{"formula": "CuScY2", "sg": "P4mm", "xc": "r²SCAN", "enthalpy of formation [eV/atom]": -0.06}